1. PtIn₁₀S₁₀ (platinum indium sulfide) (space group Pbam): r2SCAN+rVV10 energy above hull 28 meV/atom, cohesive energy 3.71 eV/atom, density 5.49 g/cm³, formation energy with spin-orbit coupling -0.690 eV/atom